{"compound": "CdBeS₂", "space_group": "Pmc2₁", "system": "holes", "method": "r²SCAN+SOC", "Seebeck coefficient at room temperature and a carrier concentration of 1e+18 cm⁻³ [μV/K]": 504, "Seebeck coefficient at room temperature and a carrier concentration of 1e+19 cm⁻³ [μV/K]": 308, "Seebeck coefficient at room temperature and a carrier concentration of 1e+20 cm⁻³ [μV/K]": 133, "Seebeck coefficient at room temperature and a carrier concentration of 1e+21 cm⁻³ [μV/K]": 43}
{"compound": "ZnGaAlTe₃Se", "space_group": "P1", "system": "conduction electrons", "method": "HSE06+SOC", "Seebeck coefficient at room temperature and a carrier concentration of 1e+18 cm⁻³ [μV/K]": -385, "Seebeck coefficient at room temperature and a carrier concentration of 1e+19 cm⁻³ [μV/K]": -198, "Seebeck coefficient at room temperature and a carrier concentration of 1e+20 cm⁻³ [μV/K]": -85, "Seebeck coefficient at room temperature and a carrier concentration of 1e+21 cm⁻³ [μV/K]": -34}
{"compound": "Zn₂GeSiN₄", "space_group": "I-42m", "system": "holes", "method": "r²SCAN+SOC", "Seebeck coefficient at room temperature and a carrier concentration of 1e+18 cm⁻³ [μV/K]": 654, "Seebeck coefficient at room temperature and a carrier concentration of 1e+19 cm⁻³ [μV/K]": 456, "Seebeck coefficient at room temperature and a carrier concentration of 1e+20 cm⁻³ [μV/K]": 261, "Seebeck coefficient at room temperature and a carrier concentration of 1e+21 cm⁻³ [μV/K]": 106}
{"compound": "Sr₆YAl(BO₃)₆", "space_group": "R-3", "system": "conduction electrons", "method": "HSE06+SOC", "Seebeck coefficient at room temperature and a carrier concentration of 1e+18 cm⁻³ [μV/K]": -404, "Seebeck coefficient at room temperature and a carrier concentration of 1e+19 cm⁻³ [μV/K]": -214, "Seebeck coefficient at room temperature and a carrier concentration of 1e+20 cm⁻³ [μV/K]": -68}
{"compound": "SiS2", "space_group": "P21/c", "system": "electrons", "method": "HSE06+SOC", "Seebeck coefficient at room temperature and a carrier concentration of 1e+18 cm⁻³ [μV/K]": -430, "Seebeck coefficient at room temperature and a carrier concentration of 1e+19 cm⁻³ [μV/K]": -238, "Seebeck coefficient at room temperature and a carrier concentration of 1e+20 cm⁻³ [μV/K]": -96, "Seebeck coefficient at room temperature and a carrier concentration of 1e+21 cm⁻³ [μV/K]": -62}
{"compound": "arsenic selenide (As₂Se₃)", "space_group": "R-3m", "system": "conduction electrons", "method": "r²SCAN+SOC", "remark": "The undoped crystal's own electrons and holes change the coefficient by 10 μV/K or more up to 10¹⁸ per cm³ at 600 K and up to 10¹⁹ at 900 K, and the second set's often at heavier doping and lower temperature too. Those values hang on the gap, and on giving electrons and holes the same relaxation time. r2SCAN usually makes a gap too narrow. HSE06 gives these bands a gap of 0.74 eV", "Seebeck coefficient at room temperature and a carrier concentration of 1e+18 cm⁻³ [μV/K]": -335, "Seebeck coefficient at room temperature and a carrier concentration of 1e+19 cm⁻³ [μV/K]": -191, "Seebeck coefficient at room temperature and a carrier concentration of 1e+20 cm⁻³ [μV/K]": -93, "Seebeck coefficient at room temperature and a carrier concentration of 1e+21 cm⁻³ [μV/K]": -47}
{"compound": "scandium(III) sulfide (Sc₂S₃)", "space_group": "P-1", "system": "conduction electrons", "method": "r²SCAN+SOC", "Seebeck coefficient at room temperature and a carrier concentration of 1e+18 cm⁻³ [μV/K]": -645, "Seebeck coefficient at room temperature and a carrier concentration of 1e+19 cm⁻³ [μV/K]": -447, "Seebeck coefficient at room temperature and a carrier concentration of 1e+20 cm⁻³ [μV/K]": -250, "Seebeck coefficient at room temperature and a carrier concentration of 1e+21 cm⁻³ [μV/K]": -62}
{"compound": "barium pyrovanadate (Ba₂V₂O₇)", "space_group": "P-1", "system": "holes", "method": "HSE06+SOC", "remark": "The holes are so heavy that they may hop rather than move in bands, which the calculation assumes", "Seebeck coefficient at room temperature and a carrier concentration of 1e+18 cm⁻³ [μV/K]": 721, "Seebeck coefficient at room temperature and a carrier concentration of 1e+19 cm⁻³ [μV/K]": 523, "Seebeck coefficient at room temperature and a carrier concentration of 1e+20 cm⁻³ [μV/K]": 324, "Seebeck coefficient at room temperature and a carrier concentration of 1e+21 cm⁻³ [μV/K]": 122}
{"compound": "Bi3ScO7", "space_group": "C2221", "system": "electrons", "method": "HSE06+SOC", "Seebeck coefficient at room temperature and a carrier concentration of 1e+18 cm⁻³ [μV/K]": -202, "Seebeck coefficient at room temperature and a carrier concentration of 1e+19 cm⁻³ [μV/K]": -303, "Seebeck coefficient at room temperature and a carrier concentration of 1e+20 cm⁻³ [μV/K]": -167, "Seebeck coefficient at room temperature and a carrier concentration of 1e+21 cm⁻³ [μV/K]": -42}
{"compound": "chalcopyrite lithium gallium telluride", "system": "conduction electrons", "method": "HSE06+SOC", "Seebeck coefficient at room temperature and a carrier concentration of 1e+18 cm⁻³ [μV/K]": -562, "Seebeck coefficient at room temperature and a carrier concentration of 1e+19 cm⁻³ [μV/K]": -366, "Seebeck coefficient at room temperature and a carrier concentration of 1e+20 cm⁻³ [μV/K]": -188, "Seebeck coefficient at room temperature and a carrier concentration of 1e+21 cm⁻³ [μV/K]": -72}
{"compound": "BaSnV2O8", "space_group": "C2/m", "system": "electrons", "method": "HSE06+SOC", "Seebeck coefficient at room temperature and a carrier concentration of 1e+18 cm⁻³ [μV/K]": -716, "Seebeck coefficient at room temperature and a carrier concentration of 1e+19 cm⁻³ [μV/K]": -518, "Seebeck coefficient at room temperature and a carrier concentration of 1e+20 cm⁻³ [μV/K]": -320, "Seebeck coefficient at room temperature and a carrier concentration of 1e+21 cm⁻³ [μV/K]": -127}
{"compound": "molybdenite (molybdenum disulphide)", "space_group": "P6₃/mmc", "system": "conduction electrons", "method": "r²SCAN+SOC", "remark": "The undoped crystal's own electrons and holes change the coefficient by 10 μV/K or more up to 10¹⁸ per cm³ at 900 K, and the second set's often at heavier doping and lower temperature too. Those values hang on the gap, and on giving electrons and holes the same relaxation time. r2SCAN usually makes a gap too narrow. HSE06 gives these bands a gap of 1.46 eV", "Seebeck coefficient at room temperature and a carrier concentration of 1e+18 cm⁻³ [μV/K]": -644, "Seebeck coefficient at room temperature and a carrier concentration of 1e+19 cm⁻³ [μV/K]": -447, "Seebeck coefficient at room temperature and a carrier concentration of 1e+20 cm⁻³ [μV/K]": -257, "Seebeck coefficient at room temperature and a carrier concentration of 1e+21 cm⁻³ [μV/K]": -94}
{"compound": "Li2C2O4", "space_group": "P21/c", "system": "holes", "method": "HSE06+SOC", "Seebeck coefficient at room temperature and a carrier concentration of 1e+18 cm⁻³ [μV/K]": 802, "Seebeck coefficient at room temperature and a carrier concentration of 1e+19 cm⁻³ [μV/K]": 604, "Seebeck coefficient at room temperature and a carrier concentration of 1e+20 cm⁻³ [μV/K]": 406, "Seebeck coefficient at room temperature and a carrier concentration of 1e+21 cm⁻³ [μV/K]": 207}
{"compound": "iron trigallide (FeGa₃)", "space_group": "P4₂/mnm", "system": "holes", "method": "r²SCAN+SOC", "remark": "The undoped crystal's own electrons and holes change the coefficient by 10 μV/K or more up to 10¹⁹ per cm³ at 600 K and up to 10²⁰ at 900 K, and the second set's often at heavier doping and lower temperature too. Those values, of which some even have their sign reversed, hang on the gap, and on giving electrons and holes the same relaxation time. HSE06 gives these bands a gap of 0.94 eV", "Seebeck coefficient at room temperature and a carrier concentration of 1e+18 cm⁻³ [μV/K]": 650, "Seebeck coefficient at room temperature and a carrier concentration of 1e+19 cm⁻³ [μV/K]": 451, "Seebeck coefficient at room temperature and a carrier concentration of 1e+20 cm⁻³ [μV/K]": 256, "Seebeck coefficient at room temperature and a carrier concentration of 1e+21 cm⁻³ [μV/K]": 90}
{"compound": "6H-Ba₃SrTa₂O₉", "system": "conduction electrons", "method": "HSE06+SOC", "Seebeck coefficient at room temperature and a carrier concentration of 1e+18 cm⁻³ [μV/K]": -520, "Seebeck coefficient at room temperature and a carrier concentration of 1e+19 cm⁻³ [μV/K]": -324, "Seebeck coefficient at room temperature and a carrier concentration of 1e+20 cm⁻³ [μV/K]": -147, "Seebeck coefficient at room temperature and a carrier concentration of 1e+21 cm⁻³ [μV/K]": -89}
{"compound": "Ca₃P₃N₇", "space_group": "P2/c", "system": "holes", "method": "r²SCAN+SOC", "Seebeck coefficient at room temperature and a carrier concentration of 1e+18 cm⁻³ [μV/K]": 652, "Seebeck coefficient at room temperature and a carrier concentration of 1e+19 cm⁻³ [μV/K]": 454, "Seebeck coefficient at room temperature and a carrier concentration of 1e+20 cm⁻³ [μV/K]": 260, "Seebeck coefficient at room temperature and a carrier concentration of 1e+21 cm⁻³ [μV/K]": 83}
{"compound": "CuMg₂GaS₄", "space_group": "I-42m", "system": "holes", "method": "HSE06+SOC", "Seebeck coefficient at room temperature and a carrier concentration of 1e+18 cm⁻³ [μV/K]": 641, "Seebeck coefficient at room temperature and a carrier concentration of 1e+19 cm⁻³ [μV/K]": 444, "Seebeck coefficient at room temperature and a carrier concentration of 1e+20 cm⁻³ [μV/K]": 264, "Seebeck coefficient at room temperature and a carrier concentration of 1e+21 cm⁻³ [μV/K]": 130}
{"compound": "Ba₃GeO₅", "space_group": "I4/mcm", "system": "conduction electrons", "method": "r²SCAN+SOC", "Seebeck coefficient at room temperature and a carrier concentration of 1e+18 cm⁻³ [μV/K]": -393, "Seebeck coefficient at room temperature and a carrier concentration of 1e+19 cm⁻³ [μV/K]": -205, "Seebeck coefficient at room temperature and a carrier concentration of 1e+20 cm⁻³ [μV/K]": -89, "Seebeck coefficient at room temperature and a carrier concentration of 1e+21 cm⁻³ [μV/K]": -85}
{"compound": "LiHC₂O₂", "space_group": "P-1", "system": "holes", "method": "r²SCAN+SOC", "Seebeck coefficient at room temperature and a carrier concentration of 1e+18 cm⁻³ [μV/K]": 766, "Seebeck coefficient at room temperature and a carrier concentration of 1e+19 cm⁻³ [μV/K]": 568, "Seebeck coefficient at room temperature and a carrier concentration of 1e+20 cm⁻³ [μV/K]": 371, "Seebeck coefficient at room temperature and a carrier concentration of 1e+21 cm⁻³ [μV/K]": 185}
{"compound": "calcium pyroniobate (Ca₂Nb₂O₇)", "space_group": "Cmc2₁", "system": "conduction electrons", "method": "HSE06+SOC", "Seebeck coefficient at room temperature and a carrier concentration of 1e+18 cm⁻³ [μV/K]": -620, "Seebeck coefficient at room temperature and a carrier concentration of 1e+19 cm⁻³ [μV/K]": -422, "Seebeck coefficient at room temperature and a carrier concentration of 1e+20 cm⁻³ [μV/K]": -232, "Seebeck coefficient at room temperature and a carrier concentration of 1e+21 cm⁻³ [μV/K]": -76}
{"compound": "HgGeSe", "space_group": "Pmn2₁", "system": "conduction electrons", "method": "HSE06+SOC", "Seebeck coefficient at room temperature and a carrier concentration of 1e+18 cm⁻³ [μV/K]": -416, "Seebeck coefficient at room temperature and a carrier concentration of 1e+19 cm⁻³ [μV/K]": -222, "Seebeck coefficient at room temperature and a carrier concentration of 1e+20 cm⁻³ [μV/K]": -68}
{"compound": "Al2SbP", "space_group": "P-4m2", "system": "electrons", "method": "HSE06+SOC", "Seebeck coefficient at room temperature and a carrier concentration of 1e+18 cm⁻³ [μV/K]": -383, "Seebeck coefficient at room temperature and a carrier concentration of 1e+19 cm⁻³ [μV/K]": -195, "Seebeck coefficient at room temperature and a carrier concentration of 1e+20 cm⁻³ [μV/K]": -63}
{"compound": "Ba₂SrO₃", "space_group": "Fddd", "system": "conduction electrons", "method": "HSE06+SOC", "Seebeck coefficient at room temperature and a carrier concentration of 1e+18 cm⁻³ [μV/K]": -516, "Seebeck coefficient at room temperature and a carrier concentration of 1e+19 cm⁻³ [μV/K]": -320, "Seebeck coefficient at room temperature and a carrier concentration of 1e+20 cm⁻³ [μV/K]": -140, "Seebeck coefficient at room temperature and a carrier concentration of 1e+21 cm⁻³ [μV/K]": -32}
{"compound": "chalcopyrite silver thiogallate", "space_group": "I-42d", "system": "holes", "method": "HSE06+SOC", "Seebeck coefficient at room temperature and a carrier concentration of 1e+18 cm⁻³ [μV/K]": 532, "Seebeck coefficient at room temperature and a carrier concentration of 1e+19 cm⁻³ [μV/K]": 341, "Seebeck coefficient at room temperature and a carrier concentration of 1e+20 cm⁻³ [μV/K]": 188, "Seebeck coefficient at room temperature and a carrier concentration of 1e+21 cm⁻³ [μV/K]": 88}
{"compound": "In2GeS", "space_group": "I-42d", "system": "electrons", "method": "HSE06+SOC", "Seebeck coefficient at room temperature and a carrier concentration of 1e+18 cm⁻³ [μV/K]": -146, "Seebeck coefficient at room temperature and a carrier concentration of 1e+19 cm⁻³ [μV/K]": -46}
{"compound": "Ag₂SiSe₃", "space_group": "Cc", "system": "conduction electrons", "method": "r²SCAN+SOC", "Seebeck coefficient at room temperature and a carrier concentration of 1e+18 cm⁻³ [μV/K]": -304, "Seebeck coefficient at room temperature and a carrier concentration of 1e+19 cm⁻³ [μV/K]": -129, "Seebeck coefficient at room temperature and a carrier concentration of 1e+20 cm⁻³ [μV/K]": -34}
{"compound": "AgInSeS", "space_group": "I2₁2₁2₁", "system": "holes", "method": "r²SCAN+SOC", "remark": "The undoped crystal's own electrons and holes change the coefficient by 10 μV/K or more up to 10¹⁸ per cm³ at 600 K and up to 10¹⁹ at 900 K, and the second set's often at heavier doping and lower temperature too. Those values, of which some even have their sign reversed, hang on the gap, and on giving electrons and holes the same relaxation time. r2SCAN usually makes a gap too narrow. HSE06 gives these bands a gap of 1.23 eV", "Seebeck coefficient at room temperature and a carrier concentration of 1e+18 cm⁻³ [μV/K]": 474, "Seebeck coefficient at room temperature and a carrier concentration of 1e+19 cm⁻³ [μV/K]": 286, "Seebeck coefficient at room temperature and a carrier concentration of 1e+20 cm⁻³ [μV/K]": 144, "Seebeck coefficient at room temperature and a carrier concentration of 1e+21 cm⁻³ [μV/K]": 65}
{"compound": "Ta2PtSe7", "space_group": "C2/m", "system": "electrons", "method": "r²SCAN+SOC", "remark": "The undoped crystal's own electrons and holes change the coefficient by 10 μV/K or more up to 10²⁰ per cm³ at 300 K, up to 10²¹ at 600 K and up to 10²¹ at 900 K, and the second set's often at heavier doping and lower temperature too. Those values hang on the overlap, and on giving electrons and holes the same relaxation time. r2SCAN can close a real gap. HSE06 gives these bands no gap", "Seebeck coefficient at room temperature and a carrier concentration of 1e+18 cm⁻³ [μV/K]": -8, "Seebeck coefficient at room temperature and a carrier concentration of 1e+19 cm⁻³ [μV/K]": -8, "Seebeck coefficient at room temperature and a carrier concentration of 1e+20 cm⁻³ [μV/K]": -5, "Seebeck coefficient at room temperature and a carrier concentration of 1e+21 cm⁻³ [μV/K]": -32}
{"compound": "Nb₂FePdSn₂", "space_group": "I-42d", "system": "conduction electrons", "method": "r²SCAN+SOC", "remark": "The undoped crystal's own electrons and holes change the coefficient by 10 μV/K or more up to 10¹⁸ per cm³ at 600 K and up to 10¹⁹ at 900 K, and the second set's often at heavier doping and lower temperature too. Those values hang on the gap, and on giving electrons and holes the same relaxation time. HSE06 gives these bands a gap of 0.81 eV", "Seebeck coefficient at room temperature and a carrier concentration of 1e+18 cm⁻³ [μV/K]": -571, "Seebeck coefficient at room temperature and a carrier concentration of 1e+19 cm⁻³ [μV/K]": -375, "Seebeck coefficient at room temperature and a carrier concentration of 1e+20 cm⁻³ [μV/K]": -192, "Seebeck coefficient at room temperature and a carrier concentration of 1e+21 cm⁻³ [μV/K]": -67}
{"compound": "Cd₄ZnTe₅", "space_group": "R3m", "system": "holes", "method": "r²SCAN+SOC", "remark": "The undoped crystal's own electrons and holes change the coefficient by 10 μV/K or more up to 10¹⁸ per cm³ at 900 K, and the second set's often at heavier doping and lower temperature too. Those values hang on the gap, and on giving electrons and holes the same relaxation time. r2SCAN usually makes a gap too narrow. HSE06 gives these bands a gap of 1.28 eV", "Seebeck coefficient at room temperature and a carrier concentration of 1e+18 cm⁻³ [μV/K]": 414, "Seebeck coefficient at room temperature and a carrier concentration of 1e+19 cm⁻³ [μV/K]": 233, "Seebeck coefficient at room temperature and a carrier concentration of 1e+20 cm⁻³ [μV/K]": 102, "Seebeck coefficient at room temperature and a carrier concentration of 1e+21 cm⁻³ [μV/K]": 31}
{"compound": "ZnBeS₂", "space_group": "Pmc2₁", "system": "conduction electrons", "method": "r²SCAN+SOC", "Seebeck coefficient at room temperature and a carrier concentration of 1e+18 cm⁻³ [μV/K]": -490, "Seebeck coefficient at room temperature and a carrier concentration of 1e+19 cm⁻³ [μV/K]": -297, "Seebeck coefficient at room temperature and a carrier concentration of 1e+20 cm⁻³ [μV/K]": -128, "Seebeck coefficient at room temperature and a carrier concentration of 1e+21 cm⁻³ [μV/K]": -51}
{"compound": "Heusler YPd₂Sb", "system": "holes", "method": "r²SCAN+SOC", "remark": "The undoped crystal's own electrons and holes change the coefficient by 10 μV/K or more up to 10²¹ per cm³ at 300 K, up to 10²¹ at 600 K and up to 10²¹ at 900 K, and the second set's often at heavier doping and lower temperature too. Those values, of which some even have their sign reversed, hang on the overlap, and on giving electrons and holes the same relaxation time. HSE06 gives these bands no gap", "Seebeck coefficient at room temperature and a carrier concentration of 1e+18 cm⁻³ [μV/K]": -6, "Seebeck coefficient at room temperature and a carrier concentration of 1e+19 cm⁻³ [μV/K]": -6, "Seebeck coefficient at room temperature and a carrier concentration of 1e+20 cm⁻³ [μV/K]": -6, "Seebeck coefficient at room temperature and a carrier concentration of 1e+21 cm⁻³ [μV/K]": -11}